DFT results

When Sr2CeSnO6 [P21/c] is calculated with r2SCAN shifted to the HSE06 gap, the refractive index at 589 nm (at 16° from c) is 1.99, the refractive index at 589 nm (along b) is 1.99 and the refractive index at 589 nm (at 19° from a) is 2.00.
When C10H14CuIS2 [C2/m] is calculated with r2SCAN+rVV10 shifted to the HSE06 gap, the refractive index at 589 nm (at 28° from a) is 1.78, the refractive index at 589 nm (at 45° from c) is 1.89 and the refractive index at 589 nm (along b) is 1.97.
We ran r2SCAN shifted to the HSE06 gap on ThMgAsN [R-3m] and found that its refractive index at 589 nm (across c) is 3.01 and its refractive index at 589 nm (along c) is 3.31.
When Fr4I3Cl [Cmmm] is calculated with r2SCAN+rVV10 shifted to the HSE06 gap, the refractive index at 589 nm (along a) is 1.74, the refractive index at 589 nm (along b) is 1.74 and the refractive index at 589 nm (along c) is 1.73.
When CrHfNbO6 [P42nm] is calculated with r2SCAN+U shifted to the HSE06 gap, the refractive index at 589 nm (across c) is 2.23 and the refractive index at 589 nm (along c) is 2.36.
When Ba4Si2Te5Se3 [P1] is calculated with r2SCAN+rVV10 shifted to the HSE06 gap, the refractive index at 589 nm (at 43° from a) is 2.63, the refractive index at 589 nm (at 47° from b) is 2.70 and the refractive index at 589 nm (along c) is 2.80.
We ran r2SCAN+rVV10 shifted to the HSE06 gap on NaNbOCl4 [C2] and found that its refractive index at 589 nm (along b) is 1.97, its refractive index at 589 nm (at 7° from a) is 2.06 and its refractive index at 589 nm (nearly perpendicular to the ab plane) is 2.14.
We ran r2SCAN shifted to the HSE06 gap on NaLaEuF6 [P3] and found that its refractive index at 589 nm (across c) is 1.61 and its refractive index at 589 nm (along c) is 1.59.
We ran r2SCAN shifted to the HSE06 gap on Nd2SnS5 [Pbam] and found that its refractive index at 589 nm (along a) is 3.29, its refractive index at 589 nm (along b) is 3.21 and its refractive index at 589 nm (along c) is 3.08.
When Cu2CdGeTe4 [I-42m] is calculated with r2SCAN+rVV10 shifted to the HSE06 gap, the refractive index at 589 nm (across c) is 3.04 and the refractive index at 589 nm (along c) is 2.85.
We ran r2SCAN shifted to the HSE06 gap on KLiZnO2 [C2/m] and found that its refractive index at 589 nm (nearly perpendicular to the bc plane) is 1.77, its refractive index at 589 nm (at 5° from c) is 1.79 and its refractive index at 589 nm (along b) is 1.80.
We ran r2SCAN shifted to the HSE06 gap on Zr3Ni4Bi4 [I-42m] and found that its refractive index at 589 nm (across c) is 5.90 and its refractive index at 589 nm (along c) is 4.83.
We ran r2SCAN shifted to the HSE06 gap on beta-KSiH3 and found that its refractive index at 589 nm (along a) is 2.01, its refractive index at 589 nm (along b) is 2.14 and its refractive index at 589 nm (along c) is 2.00.
When C12H18IN [P21] is calculated with r2SCAN+rVV10 shifted to the HSE06 gap, the refractive index at 589 nm (at 22° from c) is 1.64, the refractive index at 589 nm (along b) is 1.82 and the refractive index at 589 nm (at 29° from a) is 1.83.
We ran r2SCAN shifted to the HSE06 gap on InZrTaO6 [P-31c] and found that its refractive index at 589 nm (across c) is 2.18 and its refractive index at 589 nm (along c) is 2.03.
When BaPb3Br4F4 [P4mm] is calculated with r2SCAN shifted to the HSE06 gap with spin–orbit coupling, the refractive index at 589 nm (across c) is 2.27 and the refractive index at 589 nm (along c) is 2.12.
When C12H12Cl2N2Zn [P21/m] is calculated with r2SCAN+rVV10 shifted to the HSE06 gap, the refractive index at 589 nm (at 20° from a) is 1.60, the refractive index at 589 nm (at 39° from c) is 1.91 and the refractive index at 589 nm (along b) is 2.06.
We ran r2SCAN shifted to the HSE06 gap on Na2Ta2SeS3 [P3m1] and found that its refractive index at 589 nm (across c) is 4.90 and its refractive index at 589 nm (along c) is 3.14.
We ran r2SCAN shifted to the HSE06 gap on BaPbF6 [R-3m] and found that its refractive index at 589 nm (across c) is 1.57 and its refractive index at 589 nm (along c) is 1.62.
We ran r2SCAN shifted to the HSE06 gap on Ba2YGaO5 [P21/c] and found that its refractive index at 589 nm (along b) is 1.91, its refractive index at 589 nm (at 21° from c) is 1.92 and its refractive index at 589 nm (at 51° from a) is 1.93.
When RbSc3O5 [Pnma] is calculated with r2SCAN shifted to the HSE06 gap, the refractive index at 589 nm (along a) is 1.87, the refractive index at 589 nm (along b) is 1.96 and the refractive index at 589 nm (along c) is 1.92.
When Ba3As14 [P21/c] is calculated with r2SCAN+rVV10 shifted to the HSE06 gap, the refractive index at 589 nm (at 10° from a) is 4.03, the refractive index at 589 nm (along b) is 4.13 and the refractive index at 589 nm (nearly perpendicular to the ab plane) is 4.22.
We ran r2SCAN+rVV10 shifted to the HSE06 gap on C18H20N4O8 [P-1] and found that its refractive index at 589 nm (at 18° from a) is 1.58, its refractive index at 589 nm (at 6° from b) is 1.82 and its refractive index at 589 nm (at 19° from c) is 1.98.
We ran r2SCAN shifted to the HSE06 gap on Pb3(SeO3)2I2 [C2/c] and found that its refractive index at 589 nm (at 38° from a) is 2.19, its refractive index at 589 nm (along b) is 2.35 and its refractive index at 589 nm (at 41° from c) is 2.44.